Simulation summary

Within HISS, tetragonal Sc2S in #129 is found to have a unit-cell volume of 121.1 Å³, a number of formula units Z of 2 and a volume per atom of 20.18 Å³.

defect chalcopyrite CdIn2Te4 in I-4 was studied in rev-vdW-DF2, where its volume of the conventional unit cell equals 497.8 Å³ and its number of formula units Z equals 2.

rhombohedral AlFe8Hf3 in #160 was studied in r2SCAN, where its volume of the conventional unit cell (hexagonal axes) equals 502.9 Å³, its number of atoms in the cell equals 36 and its volume per atom equals 13.97 Å³.

monoclinic RhMn4Li7O12 in #5 was studied in PBEsol, where its cell volume equals 412.3 Å³, its number of formula units Z equals 2 and its volume per atom equals 8.589 Å³.

Within PBE+D3(BJ), trigonal Hf2TeSe3 in #164 is found to have a cell volume of 305.9 Å³ and a number of formula units Z of 2.

triclinic CuAg5Br12 in #2 was studied in r²SCAN+U+rVV10, where its unit cell volume equals 493.0 Å³ and its number of formula units Z equals 1.

tetragonal C8H16O4 in #79 was studied in r²SCAN+rVV10, where its conventional cell volume (Z = 2) equals 425.0 Å³.

Within SevenNet-l3i5 (machine-learned potential), Zn5S3Se2 in R3m is found to have a volume of the conventional unit cell (hexagonal axes) of 648.2 Å³, a number of formula units Z of 3 and a volume per atom of 21.61 Å³.

Within PBEsol, cubic InAgAu in #216 is found to have a cell volume (12 atoms) of 259.0 Å³.

orthorhombic MoTiW2Se8 in #25 was studied in r²SCAN+D3(BJ), where its cell volume V (12 atoms) equals 249.5 Å³.

Ti3Pt in Pm-3n was studied in r2SCAN, where its unit-cell volume (Z = 2) equals 126.7 Å³.

Ca2Co2N3 in C2/m was studied in PBEsol, where its conventional cell volume (14 atoms) equals 170.6 Å³ and its volume per atom equals 12.19 Å³.

Within r²SCAN+U, K2AgMnCl6 in I4/m is found to have a unit cell volume (20 atoms) of 502.6 Å³ and a volume per atom of 25.13 Å³.

Within LDA, cubic BaTiO3 in Pm-3m is found to have a volume of the unit cell (Z = 1) of 61.45 Å³ and a volume per atom of 12.29 Å³.

rhombohedral Ag3SCl in #146 was studied in r²SCAN+rVV10, where its cell volume V (hexagonal axes, Z = 3) equals 315.9 Å³ and its volume per atom equals 21.06 Å³.

Within MACE-MPA-0+D3(BJ) (machine-learned potential), orthorhombic BC2N in #17 is found to have a volume of the conventional unit cell of 47.13 Å³ and a number of formula units Z of 2.

Within r2SCAN, hexagonal Ta4ThS8 in #194 is found to have a unit-cell volume of 545.7 Å³ and a number of atoms in the cell of 26.

cubic ReV3 in #225 was studied in LAK, where its volume of the conventional unit cell (16 atoms) equals 223.5 Å³ and its volume per atom equals 13.97 Å³.

Within r²SCAN+rVV10, tetragonal AlInMgTe4 in #82 is found to have a cell volume V (Z = 2) of 469.1 Å³ and a volume per atom of 33.51 Å³.

orthorhombic V2ZrC2 in #71 was studied in HSE06, where its cell volume (10 atoms) equals 120.7 Å³.

monoclinic TaNbC in #11 was studied in vdW-DF2, where its volume of the unit cell equals 88.67 Å³, its number of atoms in the cell equals 6 and its volume per atom equals 14.78 Å³.

orthorhombic Sn15Pt16CrMg32 in #42 was studied in r2SCAN, where its conventional cell volume equals 4977 Å³ and its number of atoms in the cell equals 256.

tetragonal AgPt8 in #139 was studied in SevenNet-0 (machine-learned potential), where its cell volume (18 atoms) equals 288.0 Å³.

cubic NbW in #221 was studied in PBEsol, where its unit-cell volume (2 atoms) equals 32.99 Å³ and its volume per atom equals 16.50 Å³.

rhombohedral Ga3InSb2As2 in #160 was studied in PET-MAD-S 1.6 (machine-learned potential), where its unit cell volume (hexagonal axes, 24 atoms) equals 654.0 Å³.

Within MACE-MPA-0 (machine-learned potential), rhombohedral InCuO3 in #160 is found to have a unit cell volume (hexagonal axes, 15 atoms) of 177.0 Å³.

Within PBEsol, monoclinic Zr2Al2O7 in #12 is found to have a cell volume V of 271.6 Å³ and a number of atoms in the cell of 22.

rhombohedral Ti3O in #167 was studied in PBEsol, where its conventional cell volume (hexagonal axes) equals 318.2 Å³, its number of atoms in the cell equals 24 and its volume per atom equals 13.26 Å³.

Within PBEsol, tetragonal InCuSn2 in #123 is found to have a volume of the unit cell of 88.80 Å³, a number of atoms in the cell of 4 and a volume per atom of 22.20 Å³.

tetragonal ZnMn2 in #139 was studied in r2SCAN, where its conventional cell volume equals 85.56 Å³ and its number of atoms in the cell equals 6.

Within PBEsol, BaRhWO6 in P312 is found to have a unit cell volume of 134.5 Å³, a number of atoms in the cell of 9 and a volume per atom of 14.94 Å³.

ZrVTi2Si4 in Pmm2 was studied in SevenNet-l3i5 (machine-learned potential) (remark: doubtful: it relaxed to a cell whose proportions differ from the given one's by over 8%), where its volume of the unit cell equals 124.3 Å³, its number of atoms in the cell equals 8 and its volume per atom equals 15.54 Å³.